Computed values

| compound | space group | functional | magnetic moment [μB/formula unit] |
|---|---|---|---|
| Li7O2N | Immm | PBE | 0.00 |